Calculated properties

Crystal  Space group  Functional  Remark  Result
Sn3PbPd2  #42  DFT (r2SCAN)  -  unit cell volume (Z = 4) 522.2 Å³
zinc-blende cadmium telluride  -  PBE+D3  -  unit cell volume 281.1 Å³; number of atoms in the cell 8; volume per atom 35.14 Å³
ZnCd4S3Se2  #8  hybrid DFT (HSE06)  -  unit cell volume 511.3 Å³; number of formula units Z 2
MnPF  #2  DFT (r2SCAN)  -  unit cell volume 95.76 Å³; number of atoms in the cell 6; volume per atom 15.96 Å³
Sc2KSb2  #139  r²SCAN+rVV10  -  unit cell volume 330.3 Å³; number of formula units Z 2
PbMn3  #194  hybrid DFT (HSE06)  -  unit cell volume 158.0 Å³; number of formula units Z 2
KCuH2  C2/m  hybrid DFT (HSE06)  -  unit cell volume (Z = 4) 257.6 Å³
Cu2Hg2Se2IBr  P21  HSE06+D3  -  unit cell volume 406.1 Å³; number of formula units Z 2
TlLi2Cl5  #107  DFT (PBEsol)  doubtful: two programs disagree under PBEsol  unit cell volume (Z = 2) 575.4 Å³; volume per atom 35.96 Å³
CaK2IBr3  #8  DFT (PBEsol)  -  unit cell volume (Z = 2) 475.4 Å³
FeN2Se2  #12  r²SCAN+rVV10  -  unit cell volume 198.4 Å³; number of formula units Z 2
Mn3CrGe4  #146  PET-OMat-S (machine-learned potential)  -  unit cell volume (hexagonal axes) 333.1 Å³; number of atoms in the cell 24